Li₃YBi₂ (P3̄m1)
functional: r2SCAN+rVV10
volume of the unit cell: 134.3 Å³
number of atoms in the cell: 6

BaCu₂P₂ (I4/mmm)
functional: DFT-PBEsol
cell volume (Z = 2): 184.1 Å³

potassium iodide (KI) (Cmcm)
functional: rev-vdW-DF2
cell volume V (Z = 4): 325.7 Å³

TaNbO5 (Pm)
functional: PET-OMat-S (machine-learned potential)
conventional cell volume: 100.0 Å³
number of atoms in the cell: 7

SrAg₄Bi (F4̄3m)
functional: DFT (r2SCAN)
conventional cell volume (Z = 4): 538.3 Å³

AlCu (R-3m)
functional: vdW-DF
volume of the unit cell (hexagonal axes, Z = 3): 87.46 Å³

FeNiC₂O₆ (R3̄)
functional: DFT-PBE
remark: not the ground state
unit cell volume (hexagonal axes, Z = 3): 287.0 Å³

In₃As₂S (P3̄m1)
functional: TM
cell volume V (Z = 1): 132.2 Å³